When HfS2 (P-3m1, Z = 1) is measured, the volume of the unit cell is 67.01 Å³, or 22.34 Å³ per atom.